Within r2SCAN+U, triclinic Ta₂NiTe₂O₁₀ in P1̄ is found to have a vibrational Helmholtz free energy at 50 K of 67 meV per atom, a vibrational Helmholtz free energy at 100 K of 65 meV per atom, a vibrational Helmholtz free energy at 200 K of 56 meV per atom, a vibrational Helmholtz free energy at 298 K of 39 meV per atom, a vibrational Helmholtz free energy at 600 K of -50 meV per atom and a vibrational Helmholtz free energy at 1000 K of -222 meV per atom. Within r2SCAN, trigonal Zn₂CaP₂ in P3̄m1 is found to have a vibrational Helmholtz free energy at 50 K of 36 meV per atom, a vibrational Helmholtz free energy at 100 K of 34 meV per atom, a vibrational Helmholtz free energy at 200 K of 18 meV per atom, a vibrational Helmholtz free energy at 298 K of -8 meV per atom, a vibrational Helmholtz free energy at 600 K of -131 meV per atom and a vibrational Helmholtz free energy at 1000 K of -352 meV per atom. monoclinic MnPSe₄ in C2/m was studied in r2SCAN+rVV10, where its vibrational Helmholtz free energy at 50 K equals 33 meV per atom, its vibrational Helmholtz free energy at 100 K equals 29 meV per atom, its vibrational Helmholtz free energy at 200 K equals 12 meV per atom, its vibrational Helmholtz free energy at 298 K equals -17 meV per atom, its vibrational Helmholtz free energy at 600 K equals -146 meV per atom and its vibrational Helmholtz free energy at 1000 K equals -378 meV per atom. monoclinic BaS₂F₁₀ in C2/c was studied in r2SCAN+rVV10, where its vibrational Helmholtz free energy at 50 K equals 57 meV per atom, its vibrational Helmholtz free energy at 100 K equals 54 meV per atom, its vibrational Helmholtz free energy at 200 K equals 39 meV per atom, its vibrational Helmholtz free energy at 298 K equals 16 meV per atom, its vibrational Helmholtz free energy at 600 K equals -91 meV per atom and its vibrational Helmholtz free energy at 1000 K equals -289 meV per atom. Within r2SCAN+rVV10, Ge2SeS in Pmc21 is found to have a vibrational Helmholtz free energy at 50 K of 28 meV per atom, a vibrational Helmholtz free energy at 100 K of 24 meV per atom, a vibrational Helmholtz free energy at 200 K of 2 meV per atom, a vibrational Helmholtz free energy at 298 K of -31 meV per atom, a vibrational Helmholtz free energy at 600 K of -173 meV per atom and a vibrational Helmholtz free energy at 1000 K of -422 meV per atom. Within r2SCAN+rVV10, hexagonal germanium(II) selenide is found to have a vibrational Helmholtz free energy at 50 K of 25 meV per atom, a vibrational Helmholtz free energy at 100 K of 20 meV per atom, a vibrational Helmholtz free energy at 200 K of -3 meV per atom, a vibrational Helmholtz free energy at 298 K of -38 meV per atom, a vibrational Helmholtz free energy at 600 K of -187 meV per atom and a vibrational Helmholtz free energy at 1000 K of -444 meV per atom. Within r2SCAN+U, tetragonal MnSr₄F₁₀ in I4/m is found to have a vibrational Helmholtz free energy at 50 K of 40 meV per atom, a vibrational Helmholtz free energy at 100 K of 38 meV per atom, a vibrational Helmholtz free energy at 200 K of 24 meV per atom, a vibrational Helmholtz free energy at 298 K of 0.0 meV per atom, a vibrational Helmholtz free energy at 600 K of -115 meV per atom and a vibrational Helmholtz free energy at 1000 K of -327 meV per atom. cubic KSF in Fm3̄m was studied in r2SCAN, where its vibrational Helmholtz free energy at 50 K equals 58 meV per atom, its vibrational Helmholtz free energy at 100 K equals 55 meV per atom, its vibrational Helmholtz free energy at 200 K equals 41 meV per atom, its vibrational Helmholtz free energy at 298 K equals 19 meV per atom, its vibrational Helmholtz free energy at 600 K equals -87 meV per atom and its vibrational Helmholtz free energy at 1000 K equals -283 meV per atom. tetragonal PdY₂BaO₅ in P4/mbm was studied in r2SCAN, where its vibrational Helmholtz free energy at 50 K equals 53 meV per atom, its vibrational Helmholtz free energy at 100 K equals 51 meV per atom, its vibrational Helmholtz free energy at 200 K equals 39 meV per atom, its vibrational Helmholtz free energy at 298 K equals 18 meV per atom, its vibrational Helmholtz free energy at 600 K equals -85 meV per atom and its vibrational Helmholtz free energy at 1000 K equals -278 meV per atom. Within r2SCAN, orthorhombic praseodymium orthogallate is found to have a vibrational Helmholtz free energy at 50 K of 60 meV per atom, a vibrational Helmholtz free energy at 100 K of 59 meV per atom, a vibrational Helmholtz free energy at 200 K of 49 meV per atom, a vibrational Helmholtz free energy at 298 K of 32 meV per atom, a vibrational Helmholtz free energy at 600 K of -59 meV per atom and a vibrational Helmholtz free energy at 1000 K of -235 meV per atom. Within r2SCAN+U, orthorhombic PtNiZnO₄ in Imma is found to have a vibrational Helmholtz free energy at 50 K of 69 meV per atom, a vibrational Helmholtz free energy at 100 K of 67 meV per atom, a vibrational Helmholtz free energy at 200 K of 59 meV per atom, a vibrational Helmholtz free energy at 298 K of 44 meV per atom, a vibrational Helmholtz free energy at 600 K of -38 meV per atom and a vibrational Helmholtz free energy at 1000 K of -202 meV per atom.